DFT results

At the r2SCAN+rVV10 level, β-gallia-type Al₂O₃(100) with a CuZn(110) overlayer (remark: this method failed a lab check: a work of adhesion's change between two substrates) shows a work of interfacial separation per unit area of 0.45 J/m^2, a work of adhesion Wad (at most 2γ_metal) of 0.45 J/m^2 and a Young contact angle θY of 136 degrees.